Q: What does DFT-r2SCAN give for amorphous SiO₂/largely crystalline HfO₂ with a mixed oxide layer of 50% Ac and 50% Tl at 3.6×10¹⁴ cations/cm² (remark: a learned potential made the glass; this method failed its lab check)?
A: The threshold shift is -0.551 V, the added thickness is 1.508 Å and the energy per cation from its crystalline oxide is -0.927 eV.

Task: estimate the DFT-r2SCAN result for a-SiO₂/a-HfO₂ (oxide layer: 75% Ca + 25% La) (remark: a learned potential made the glass).
Answer: threshold shift -0.811 V, added thickness 2.26 Å and energy per cation from its crystalline oxide -0.595 eV

Q: What does DFT-r2SCAN give for amorphous SiO2/largely crystalline HfO2 with an oxide layer of 75% Sr and 25% Ga (remark: a learned potential made the glass)?
A: The threshold shift is -0.777 V, the added thickness is 2.360 Å and the energy per cation from its crystalline oxide is -0.849 eV.

Task: estimate the DFT-r2SCAN result for amorphous SiO₂/predominantly crystalline HfO₂ with an oxide layer of 75% lead and 25% scandium (remark: a learned potential made the glass).
Answer: threshold shift -0.781 V, added thickness 2.823 Å and energy per cation from its crystalline oxide -0.283 eV

Q: What does DFT-r2SCAN give for a-SiO₂/a-HfO₂ (oxide layer: 50% Ti + 50% Y) (remark: a learned potential made the glass)?
A: The threshold shift is -0.155 V, the added thickness is 2.51 Å and the energy per cation from its crystalline oxide is -0.047 eV.

Q: What does DFT-r2SCAN give for SiO₂(amorphous)/HfO₂(largely crystalline) with a layer of SrO_x (remark: a learned potential made the glass)?
A: The threshold shift is -1.185 V, the added thickness is 2.494 Å and the energy per cation from its crystalline oxide is -1.095 eV.